Ni2CuIn5 (Imm2)
functional: PBEsol
volume of the conventional unit cell (Z = 2): 308.7 Å³

NaCl-type ZnSe
functional: SevenNet-l3i5 (machine-learned potential)
volume of the conventional unit cell (8 atoms): 155.3 Å³

Sc2BeB2C (No. 25)
functional: r2SCAN+rVV10
volume of the conventional unit cell (6 atoms): 60.96 Å³

RuCuAl6 (No. 225)
functional: PBEsol
volume of the conventional unit cell: 456.6 Å³
number of atoms in the cell: 32
volume per atom: 14.27 Å³

Na (No. 229)
functional: PBEsol
volume of the conventional unit cell: 72.63 Å³
number of atoms in the cell: 2

CsCuC2 (No. 123)
functional: HSE06
volume of the conventional unit cell: 116.6 Å³
number of formula units Z: 1

Mg4Zr4CuPd7 (No. 8)
functional: HSE06
volume of the conventional unit cell (Z = 2): 567.3 Å³
volume per atom: 17.73 Å³

EuWO4 (I41/a)
functional: revPBE+D3
remark: D3 may have made this false
volume of the conventional unit cell (Z = 4): 343.2 Å³
volume per atom: 14.30 Å³